Tl5LaTe4(010) surface in C2/m (film 6.9 angstroms in thickness) was studied in HSE06, where its computed band gap equals 1.18 eV.
Within optB86b-vdW, Al3BN2Sb2 in P3m1 is found to have a computed band gap of 0.00 eV.
Experiment gives In3Se4 (phase not stated) an optical gap of 0.55 eV (approximate, self-doped n-type). In3Se4 in R-3m was studied in rVV10, where its computed band gap equals 0.00 eV.
Within G0W0 with spin-orbit coupling, Sr5Sb2O2 in Ima2 is found to have a computed band gap of 2.37 eV.
actinium sesquioxide in P-3m1 (under 12 GPa pressure) was studied in HSE06, where its computed band gap equals 5.23 eV.
Within evGW0@r²SCAN, KMg4Sb3 in R-3m (+3% biaxial strain in the (0001) plane, other dimensions held) is found to have a computed band gap of 1.44 eV.
TaSc3N4 in Cmmm was studied in r2SCAN, where its computed band gap equals 0.00 eV.
Experiment gives TiN (Fm-3m) a band gap of 0 eV (rock-salt (B1), a metal, no gap). rock-salt titanium(III) nitride in Fm-3m was studied in GW (G₀W₀@PBEsol), where its computed band gap equals 0.00 eV.
SnMgBa in P4/nmm was studied in HSE06, where its computed band gap equals 0.00 eV.
GaMg2AgTe4 in I-42m was studied in HSE06, where its computed band gap equals 2.18 eV.
C17H13N in C2/c was studied in HSE06, where its computed band gap equals 4.07 eV.
Within HISS+SOC, BiY3S4Se2 in Pm is found to have a computed band gap of 2.37 eV.